DFT results

bismuthinite (bismuth(III) sulfide) (space group Pnma) / revTPSS / conventional cell volume 500.4 Å³ / number of formula units Z 4 / volume per atom 25.02 Å³
LiY2FeO6 (space group P21/c) / r2SCAN+rVV10 / conventional cell volume (20 atoms) 208.6 Å³ / volume per atom 10.43 Å³
Sn3Ge5Si4 (space group P3m1) / DFT (PBEsol) / unit cell volume 294.0 Å³ / number of atoms in the cell 12
chalcopyrite zinc germanium arsenide (space group I-42d) / DFT (PBE) / cell volume V 375.5 Å³ / number of formula units Z 4